* half-Heusler TiCoSb, +2.4% (001) biaxial strain: PET-OMAD-S (machine-learned potential) elastic strain energy 16.45 meV per atom, avg. in-plane stress (+ = tension) 6.452 GPa